{"formula": "Nb₂Mn₄O₉", "sg": "P3̄c1, no. 165", "xc": "revPBE+D3", "remark": "D3 may have made this false; in its own antiferromagnetic order", "magnetic moment [μB/formula unit]": 0.00}
{"formula": "ZnLi₂F₄", "sg": "P4₁22, no. 91", "xc": "r2SCAN meta-GGA", "net moment [μB/formula unit]": 0.00}
{"formula": "GaLa₃Sb", "sg": "P2₁/m, no. 11", "xc": "r2SCAN+rVV10", "total magnetic moment [μB/formula unit]": 1.53}
{"formula": "MgMnBi2S4Br2", "sg": "C2/m", "xc": "r2SCAN+rVV10", "remark": "not the ground state", "total magnetic moment [μB per formula unit]": 5.0}
{"formula": "SnMnIn", "sg": "P4/nmm, no. 129", "xc": "DFT-LDA", "remark": "other calculations of this phase find no net moment", "magnetic moment per formula unit [μB]": 3.08}
{"formula": "GaNiCoTi", "sg": "P4mm, no. 99", "xc": "r2SCAN meta-GGA", "remark": "another spin order may be lower", "magnetic moment [μB per formula unit]": 1.31}
{"formula": "NiY₂KO₅", "sg": "Pnma, no. 62", "xc": "r2SCAN+U", "remark": "the magnetic order is undecided", "total spin moment [μB per formula unit]": 1.00}
{"formula": "W₂In₂O₅", "sg": "Immm, no. 71", "xc": "r2SCAN meta-GGA", "total spin moment [μB/formula unit]": 0.00}
{"formula": "Ru4Co2PdNi", "sg": "Amm2", "xc": "r2SCAN meta-GGA", "remark": "another spin order may be lower", "total magnetic moment [μB per formula unit]": 5.80}
{"formula": "PdZn₂O₃", "sg": "P2/m, no. 10", "xc": "DFT (PBE)", "net moment per formula unit [μB]": 0.00}
{"formula": "Sc6Bi5Te", "sg": "C2/m", "xc": "r2SCAN meta-GGA", "total spin moment [μB per formula unit]": 0.00}
{"formula": "CsCl-type AgF", "xc": "r2SCAN meta-GGA", "total spin moment per formula unit [μB]": 0.00}